Computed values

| crystal | symmetry | case | functional | result | measured |
|---|---|---|---|---|---|
| tetragonal BaRh2GeAs | I4mm | - | GGA-PBEsol | frequency of the lowest Γ-point optical mode (negative values denote imaginary frequencies) 84.48 cm^-1 | - |
| tetragonal Na2CuSbS4 | I-42m | - | r²SCAN | frequency of the lowest Γ-point optical mode (negative values denote imaginary frequencies) 72.93 cm^-1 | - |
| orthorhombic InGaBSb3 | Imm2 | - | GGA-PBEsol | frequency of the lowest Γ-point optical mode (negative values denote imaginary frequencies) 36.43 cm^-1 | - |
| orthorhombic Zr5Mo | Cmmm | - | HSE | frequency of the lowest Γ-point optical mode (negative values denote imaginary frequencies) -26.23 cm^-1 | - |
| monoclinic Ir2SbAsSe2 | P2_1 | -2.25% axial strain in the [001] direction | GGA-PBEsol | frequency of the lowest Γ-point optical mode (negative values denote imaginary frequencies) 105.5 cm^-1; average ε_∞ 17.87; polarization-averaged long-wavelength refractive index 4.227 | - |
| orthorhombic Ca3SeC3 | Cmmm | +1.5% uniaxial deformation along [010], cell otherwise fixed | GGA-PBEsol | frequency of the lowest Γ-point optical mode (negative values denote imaginary frequencies) 49.02 cm^-1 | - |
| rhombohedral Ti2Pt2GePb | R3m | - | GGA-PBEsol | frequency of the lowest Γ-point optical mode (negative values denote imaginary frequencies) 72.40 cm^-1 | - |
| trigonal MgHg2ZnTe4 | P3m1 | - | PET-OMat-S+D3(BJ) (machine-learned potential) | frequency of the lowest Γ-point optical mode (negative values denote imaginary frequencies) 15.69 cm^-1 | - |
| tetragonal ordered Ba0.5Sr0.5Te | P4/mmm | pressure: 2 GPa | r²SCAN | frequency of the lowest Γ-point optical mode (negative values denote imaginary frequencies) 43.80 cm^-1; direction-averaged lattice contribution to the thermal conductivity at room temperature 8.293 W m⁻¹ K⁻¹; lattice thermal conductivity perpendicular to the c axis at room temperature 8.666 W m⁻¹ K⁻¹; lattice thermal conductivity κ_L along c at room temperature 7.546 W m⁻¹ K⁻¹; orientation-averaged phonon thermal conductivity at room temperature for isotopically pure material 8.512 W m⁻¹ K⁻¹ | - |
| tetragonal Co4NiPtGa6 | I4/mmm | pressure: 5 GPa | r²SCAN | frequency of the lowest Γ-point optical mode (negative values denote imaginary frequencies) 67.57 cm^-1 | - |
| monoclinic ScSb3Se4Te2 | Pm | - | PET-OMat-S+D3(BJ) (machine-learned potential) | frequency of the lowest Γ-point optical mode (negative values denote imaginary frequencies) 53.54 cm^-1 | - |
| BSi2As | I-42d | -0.5% biaxial strain in the (100) plane | GGA-PBEsol | frequency of the lowest Γ-point optical mode (negative values denote imaginary frequencies) 143.0 cm^-1 | - |
| F | R-3m | - | LDA | frequency of the lowest Γ-point optical mode (negative values denote imaginary frequencies) 38.32 cm^-1 | - |
| monoclinic Cd6SeS3Te2 | C2 | sheared by +1.2% between the [100] and [010] axes | Stillinger-Weber (force field) | frequency of the lowest Γ-point optical mode (negative values denote imaginary frequencies) 76.60 cm^-1 | - |
| trigonal TaReS2Se2 | P3m1 | - | rVV10 | frequency of the lowest Γ-point optical mode (negative values denote imaginary frequencies) 21.64 cm^-1 | - |
| monoclinic MgV2O6 | C2/m | - | GGA-PBEsol | frequency of the lowest Γ-point optical mode (negative values denote imaginary frequencies) 90.99 cm^-1 | - |
| orthorhombic Pd3Zn2Al | Cmmm | - | r²SCAN | frequency of the lowest Γ-point optical mode (negative values denote imaginary frequencies) 37.31 cm^-1 | - |
| SnO | Pmn21 | +0.75% shear strain between [100] and [010] | LDA | frequency of the lowest Γ-point optical mode (negative values denote imaginary frequencies) 100.1 cm^-1 | - |
| spinel Mg2GeO4 | - | +2% equibiaxial strain in (001) | r²SCAN | frequency of the lowest Γ-point optical mode (negative values denote imaginary frequencies) 191.0 cm^-1; average ε_∞ 3.192; polarization-averaged long-wavelength refractive index 1.787; birefringence (n_e − n_o) -0.018 | unstrained Mg2GeO4 (spinel, Fd-3m): refractive index 1.768 (at 589 nm) |
| trigonal In2Ga2PAs3 | P3m1 | +3.6% uniaxial deformation along [0001], cell otherwise fixed | PET-OMAD-S (machine-learned potential) | frequency of the lowest Γ-point optical mode (negative values denote imaginary frequencies) 37.01 cm^-1 | - |
| trigonal NaAgPtH6 | P312 | - | HSE | frequency of the lowest Γ-point optical mode (negative values denote imaginary frequencies) 33.79 cm^-1 | - |
| Sr2Zn3Al | Cm | - | GGA-PBEsol | frequency of the lowest Γ-point optical mode (negative values denote imaginary frequencies) 65.40 cm^-1; electron-phonon coupling parameter 0.416; mean free path of electrons at room temperature 5.807 nm | - |
| tetragonal ZrTiZn | I4mm | in the ZrTiAg lattice | GGA-PBEsol | frequency of the lowest Γ-point optical mode (negative values denote imaginary frequencies) 141.2 cm^-1 | - |
| tetragonal Sr2Au2GeSi | P4mm | - | PET-OMat-S (machine-learned potential) | frequency of the lowest Γ-point optical mode (negative values denote imaginary frequencies) 34.66 cm^-1 | - |